Calculated properties

Li<sub>2</sub>Si<sub>3</sub>S (R3m) by DFT (r2SCAN) → volume of the conventional unit cell (hexagonal axes) 643.7 Å³, number of atoms in the cell 36, volume per atom 17.88 Å³
Cr<sub>2</sub>NiS<sub>4</sub> (C2/m) by DFT (r2SCAN) → volume of the unit cell 225.7 Å³, number of atoms in the cell 14